DFT results

| formula | space group | case | theory | remark | result |
|---|---|---|---|---|---|
| In2Ti6N | P-3m1 | at 1.5 GPa | r2SCAN+SOC | - | volume 16.0 Å³/atom |
| Ir2AgSn4 | R-3m | - | DFT-r2SCAN | - | energy of formation -0.19 eV/atom |
| Tutton salt Rb2Co(SeO4)2·6H2O | - | - | r2SCAN+U | - | field gradient Vzz (Rb) 1.98 ×10²¹ V/m²; field gradient's asymmetry (Rb) 0.66; quadrupole coupling size (Rb) 6.40 MHz; highest NQR line (Rb) 3.43 MHz; field gradient Vzz (Co) 10.5 ×10²¹ V/m²; field gradient's asymmetry (Co) 0.35 |
| InCuCo2Hf3Sb2 | Imm2 | (112) surface plane, no spin | DFT-r2SCAN | may be polar | surface energy 1.99 J/m2 |
| CrBaF4 | I4/mcm | (100) surface plane, terminated by 2 F over BaCr, from the bulk band edges | r2SCAN+U | - | surface ionization energy 5.04 eV |
| rhenium(10-11) [P63/mmc]/selenium dioxide (100) [P42/mbc] | - | - | r2SCAN+rVV10 | this method failed a lab check: work of separation | work of separation 3.82 J/m² |
| PbBiO5P | P-1 | - | DFT-r2SCAN | - | nearest neighbours (P–O) 1.54 Å; nearest neighbours (Bi–O) 2.11 Å; nearest neighbours (Pb–O) 2.44 Å |
| Sn3Cu2 | P63/mmc | - | DFT-r2SCAN | - | states at Fermi level with spin-orbit coupling 0.39 per eV per atom |
| NbF4 | I4/mmm | (001) surface, ending in F over NbF2, from the bulk band edges | DFT-HSE06 | - | surface ionization energy 7.34 eV |
| NpLiCs2Cl6 | Fm-3m | - | r2SCAN+U | - | site moments (Np) 3.69 μB |
| CuMg3Ca | Cmmm | - | DFT-r2SCAN | - | width of hyperbolic range 0.00 eV; mean interband ε2 from 800 to 2500 nm 41 |
| Th2Zn | I4/mcm | - | DFT-r2SCAN | - | mean Bader basin volume (Th) 29.9 Å³; mean Bader basin volume (Zn) 20.9 Å³ |
| C6H4I2N2O2 | P21/c | - | r2SCAN+rVV10 | - | electrons per atom (filled shells, C 2p) 2.6; band centre from the valence band top (filled shells, C 2p) -5.18 eV; electrons per atom (filled shells, H 1s) 0.6; band centre from the valence band top (filled shells, H 1s) -6.73 eV; electrons per atom (filled shells, O 2p) 4.3; band centre from the valence band top (filled shells, O 2p) -4.91 eV |
| BiCa2Ba2SbS | I4mm | hole-type charge carriers | HSE06 with spin–orbit coupling | - | Seebeck coefficient at 300 K (doping 1e+18 per cm³) 399 μV/K; Seebeck coefficient at 300 K (doping 1e+19 per cm³) 208 μV/K; Seebeck coefficient at 300 K (doping 1e+20 per cm³) 63 μV/K; Seebeck coefficient at 300 K (doping 1e+21 per cm³) 14 μV/K |
| Al2SrSi2O8 | P-3c1 | - | DFT-r2SCAN | - | vibrational free energy (50 K) 91 meV/atom; vibrational free energy (100 K) 90 meV/atom; vibrational free energy (200 K) 83 meV/atom; vibrational free energy (298 K) 70 meV/atom; vibrational free energy (600 K) -2 meV/atom; vibrational free energy (1000 K) -148 meV/atom |
| ZrS3 | P21/m | +3% uniaxial strain along [010], other dimensions held | PET-OMat-S+D3(BJ) (machine-learned potential) | - | lowest optical phonon at the zone centre (negative if imaginary) 71.81 cm⁻¹ |
| PdCa2H6 | I4/mmm | - | DFT-r2SCAN | - | field gradient Vzz (Ca) 0.36 ×10²¹ V/m²; field gradient's asymmetry (Ca) 0.00; quadrupole coupling size (Ca) 0.352 MHz; highest NQR line (Ca) 0.075 MHz; field gradient Vzz (Pd) -8.34 ×10²¹ V/m²; field gradient's asymmetry (Pd) 0.00 |
| Th3N4 | R-3m | hole-type charge carriers | r2SCAN with spin–orbit coupling | - | Seebeck coefficient at 900 K (doping 1e+18 per cm³) 724 μV/K; Seebeck coefficient at 900 K (doping 1e+19 per cm³) 526 μV/K; Seebeck coefficient at 900 K (doping 1e+20 per cm³) 328 μV/K; Seebeck coefficient at 900 K (doping 1e+21 per cm³) 133 μV/K |
| ZnPdRhMg | F-43m | Ca_Mg center, 1 in 8 | DFT-r2SCAN | - | density of states within about 0.4 eV of the Fermi level 0.291 states/eV per atom |
| scheelite WSrO4 | I41/a | La_Sr center | r2SCAN with HSE06 band edges | further charges may be stable | transition level above valence band (+1/0) 4.65 eV; transition level below conduction band (+1/0) 1.39 eV |
| PdPt4Fe5 | Pmmm | at 4 GPa | r2SCAN-L | - | net moment 1.62 μB/atom |
| Al7BN8 | Cm | Eu_Al center, site 4b at 0.34 0.24 0.17 | r2SCAN with HSE06 band edges | - | unpaired electrons (charge +2) 4; unpaired electrons (charge +1) 5; unpaired electrons (charge 0) 6; unpaired electrons (charge -1) 7 |
| ScCa2F7 | P21/c | - | DFT-r2SCAN | - | bulk over shear modulus 2.11; longitudinal sound speed 6.23 km/s; transverse sound speed 3.36 km/s; mean sound speed 3.75 km/s; Debye temperature 487 K; minimum lattice thermal conductivity 1.4 W/(m K) |
| 2H-WSe2 | - | P_Se–Mo_W complex | DFT-HSE06 | shallow levels aren't counted | highest stable charge 0 e; lowest stable charge -1 e |